V3MoFe2 (space group P4/mmm) was studied in r²SCAN, where its colour CIELAB (L*) equals 80, its colour CIELAB (a*) equals -1, its colour CIELAB (b*) equals 1 and its colour CIELAB (C*) equals 1.
Ag1 Ga1 S5 Zn3 (space group P1, no. 1) was studied in HSE06, where its calculated band gap equals 2.86 eV.
An antimony-on-indium antisite defect (SbIn) in Ga2 In1 Sb3 (space group Cc, no. 9) (optimal growth conditions for forming the defect) was studied in r²SCAN+rVV10 with HSE06 band edges (remark: further charges may be stable), where its formation energy with Fermi level in mid gap equals 1.46 eV.
tetragonal cadmium tin arsenide (100) on cubic indium phosphide (100), coincidence cell 2 was studied in r²SCAN+rVV10 with dielectric-dependent hybrid r²SCAN band edges (remark: not checked against measurements), where its valence offset (film less substrate) equals 0.53 eV and its conduction offset (film less substrate) equals -0.82 eV.